Computed values

As measured, Ba8Cu3In4N5 (Immm) has a density of 5.941 g/cm³ (orthorhombic, single crystal, from X-ray cell). Within r2SCAN+rVV10, Ba8Cu3In4N5 in #71 is found to have an energy above hull of 4 meV/atom, a cohesive energy of 3.84 eV/atom, a states at Fermi level of 0.24 per eV per atom, an unenhanced Sommerfeld coefficient of 11.4 mJ/(mol K²) and a density of 6.08 g/cm³.